DFT results

Within DFT (PBE), CuCsO [I4/mmm, tetragonal] is found to have a magnetic moment per formula unit of 0.00 μB. Within r2SCAN+U, CeKRb2Cl6 [P2_1/c, monoclinic] is found to have a magnetic moment per formula unit of 1.0 μB. V2Mn3Co3O16 [P1, triclinic] was studied in r2SCAN+U, where its magnetic moment per formula unit equals 10.00 μB. Within r2SCAN meta-GGA, In2Ge2O7 (indium germanate) [P2_1/c, monoclinic] is found to have a magnetic moment per formula unit of 0.00 μB.